Calculated properties

When CuInHfS3 [P21/m] is calculated with r²SCAN, the hole effective mass along b is 0.67 m_e and the hole effective mass along [101] is 1.8 m_e.
When hexagonal CaGaGe [P6₃/mmc, No. 194] is calculated with r²SCAN, the plasma frequency is 2.28 eV, the RMS Fermi velocity is 4.19 ×10⁵ m/s, the λ × ρ0 is 45.1 ×10⁻¹⁶ Ω m², the lowest free-carrier plasma energy is 1.82 eV, the maximum plasma energy ħω_p is 2.99 eV and the figure of merit ρλ along the optimal transport axis is 28.2 ×10⁻¹⁶ Ω m².
We ran r²SCAN on RaAlSi5O2N7 [P1] and found that its electron effective mass for density of states calculations is 0.41 m_e, its electron effective density of states (Nc) at 300 K is 6.5e+18 cm⁻³, its energy difference between the first and second conduction bands is 0.63 eV, its hole eff. mass is 1.8 m_e, its mdh* is 2.0 m_e and its NV (300 K) is 6.9e+19 cm⁻³.
When an osmium(10-10) contact to 1L-PdSe₂ is calculated with r2SCAN+rVV10 with HSE06 band edges (remark: the sheet didn't stay whole; this method failed a lab check: a barrier's change between two contacts, against spectra), the φBn is 1.073 eV and the φBp is 1.172 eV.
When monoclinic La₂Pd₃Sn₂ [C2/m, No. 12] is calculated with r²SCAN, the lanthanum electric field gradient (Vzz) is 6.87 ×10²¹ V/m², the asymmetry parameter of the electric field gradient at La is 0.32, the La quadrupolar coupling magnitude is 34.2 MHz, the La NQR frequency ν_NQR (highest line) is 7.25 MHz, the tin electric field gradient (Vzz) is -13.9 ×10²¹ V/m² and the asymmetry parameter of the electric field gradient at Sn is 0.32.
When Li2GdYF8 [I-4] is calculated with r²SCAN, the absolute VBM↑–VBM↓ separation is 0.37 eV.
When tetragonal Ba₅As₂OTe [P4/mmm, No. 123] is calculated with MN12-SX, the calculated lowest direct bandgap is 0.975 eV.
When SrCaY2O8 [Cm] is calculated with LDA (remark: doubtful: it includes the strain energy of another functional's geometry), the ΔEf is -2.92 eV atom⁻¹.
We ran HSE06 on a neutral vacant Si site (site 3 of 6) in orthorhombic Si₈C₇Ge [Pmm2, No. 25] (64-atom supercell, referenced to the pure elements) (remark: doubtful: it includes the strain energy of another functional's geometry) and found that its energy of formation is 6.20 eV.
When monoclinic TaCrSi₄ [C2/m, No. 12] is calculated with r²SCAN (remark: metallic, and in good metals electrons carry most of the heat), the Pugh's ductility index (B/G) is 1.37, the vl is 7.31 km s⁻¹, the vt is 4.44 km s⁻¹, the average sound velocity is 4.91 km s⁻¹, the ΘD is 620 K and the glass limit of κ_lat is 1.6 W m⁻¹ K⁻¹.
When trigonal LiTl₂CrF₆ [P-3m1, No. 164] is calculated with HSE06, the calculated minimum direct energy gap is 4.92 eV.
We ran r2SCAN+rVV10 on rhombohedral La₄Ir₂Ag [R-3m, No. 166] and found that its Ag 4d electron count per atom (filled states) is 9.8 and its EF-referenced center of mass of the occupied Ag 4d partial DOS is -5.26 eV.